beta-gallium sesquioxide [C2/m], Pt_Ga, site 4i at 0.34 0 0.19 by hybrid DFT (HSE06) (remark: further charges may be stable) => E(+2/+1) - E_VBM 0.05 eV, E_CBM - E(+2/+1) 4.16 eV, E(+1/0) - E_VBM 3.48 eV, donor ionization energy (+1/0) 0.72 eV, acceptor ionization energy (0/-1) 4.08 eV, E_CBM - E(0/-1) 0.13 eV
Ca4Au3 [R-3m] by DFT (r2SCAN) => ε_2^inter(3 eV) 3.2, ε_2^inter(5 eV) 4.4
LiBr7 [P-1] by r2SCAN+rVV10 => NN Br–Br separation 2.41 Å, Li–Br nearest-neighbor distance 2.58 Å
K3Ni3Ta3SiO17 [P3m1] by DFT (r2SCAN) => ΔE_f -2.18 eV/atom
LaScPt2Zn [I-4m2], +3% biaxial strain in the (001) plane, other dimensions held by PET-OMAD-S (machine-learned potential) => lowest Γ-point phonon frequency excluding acoustic modes (imaginary reported as negative) 43.49 cm-1
3R-copper indium oxide by strained cells' levels (r2SCAN, without spin-orbit coupling) => conduction-band deformation potential 6.2 eV
HfTi4Se8 [R-3m] by DFT (r2SCAN) => Weiss constant θ -81 K
Sr6Bi2PN [P21/c] by r2SCAN shifted to the HSE06 gap + spin-orbit coupling => calculated E_onset − E_g 0.00 eV, direct absorption edge (α = 10 μm⁻¹) 1.89 eV, direct optical absorption coefficient α at λ = 589 nm 17 per μm, theoretical maximum power conversion efficiency of a 0.5 μm thick solar cell from direct absorption 25.2 %
BaCu2Sb2 [I4/mmm] by DFT (r2SCAN) => DOS at the Fermi level 0.35 per eV per atom
LiBa2Ag3Bi4 [P-4m2], gap: HSE06, wavelength: 365, period: 100, width: 30, height: 150 by PBEsol, with independent particles => real part of the film's complex refractive index at 365 nm 2.31, extinction coefficient k of the film at 365 nm 2.67
SrNiAl3 [Pnma] by DFT (r2SCAN) => principal component of the electric field gradient at the strontium site 5.63 ×10²¹ V/m², strontium electric field gradient (EFG) asymmetry parameter 0.07, absolute value of eQV_zz/h at the strontium nucleus 41.5 MHz, highest nuclear quadrupole resonance frequency of strontium 6.92 MHz, principal component of the electric field gradient at the nickel site 2.27 ×10²¹ V/m², nickel electric field gradient (EFG) asymmetry parameter 0.83
BiCuMgS3 [P21/m] by r2SCAN shifted to the HSE06 gap + spin-orbit coupling => calculated E_onset − E_g 0.00 eV, direct absorption edge (α = 10 μm⁻¹) 1.48 eV, direct optical absorption coefficient α at λ = 589 nm 22 per μm, theoretical maximum power conversion efficiency of a 0.5 μm thick solar cell from direct absorption 23.3 %